Q: What does rVV10 give for In2PdHg2Cl8 in No. 12?
A: The lowest optical phonon at the zone centre (negative if imaginary) is 28.36 cm⁻¹.

Q: What does r²SCAN+rVV10 give for amorphous HfAlOxNy (Hf:Al = 89:11, O:N = 57:43) (remark: a learned potential made the glass)?
A: The harmonic heat capacity (100 K) is 0.112 J/(g K), the harmonic heat capacity (150 K) is 0.162 J/(g K), the harmonic heat capacity (200 K) is 0.204 J/(g K), the harmonic heat capacity (250 K) is 0.236 J/(g K), the harmonic heat capacity (300 K) is 0.259 J/(g K) and the harmonic heat capacity (400 K) is 0.291 J/(g K).

Task: estimate the r²SCAN+rVV10 result for Mg3As2Te2Se4 in No. 166.
Answer: net moment 0.00 μB per atom

Task: estimate the r²SCAN result for ScPd2ZnGa2 in No. 164.
Answer: permittivity at 633 nm (ε1) -11 and permittivity at 633 nm (ε2) 12

Task: estimate the HSE06 result for Rb6GaBAs4 in C2 (on the lattice of Cs6GaBAs4).
Answer: mean electron mass 0.34 electron masses

Q: What does r²SCAN give for ordered Mg1.5Zn2.5Ga3 in No. 59?
A: The mean Bader charge (Mg) is 1.58 e, the mean Bader charge (Zn) is -0.33 e and the mean Bader charge (Ga) is -0.51 e.

Task: estimate the r²SCAN result for Cs3KCd2F9 in No. 164.
Answer: electrons per atom (filled shells, F 2p) 5.7 and band centre from the Fermi level (filled shells, F 2p) -1.56 eV

Q: What does HSE06 give for FeNi2ZnC in No. 123?
A: The calculated band gap is 0.00 eV.